First-principles data

[DFT (PBE)] H-form phosphoric anhydride (remark: it relaxed far from the starting structure): theoretical minimum direct energy gap = 5.61 eV
[r2SCAN+rVV10] HgIn2SnI4 (space group C2/m, no. 12): ΔE_f = -0.43 eV atom⁻¹
[r2SCAN with HSE06 band edges] Ba(PF6)F (space group P-1), Cl on F's site, site 2i at 0.28 0.59 0.59, in the growth that favours it most (remark: further charges may be stable): ΔE_f(q = +2) with the Fermi energy at the VBM = -2.44 eV, ΔE_f(q = +1) with the Fermi energy at the VBM = -1.00 eV
[hybrid DFT (HSE06)] Ag2HfF8 (space group P-3m1, no. 164): theoretical VBM–CBM gap = 2.75 eV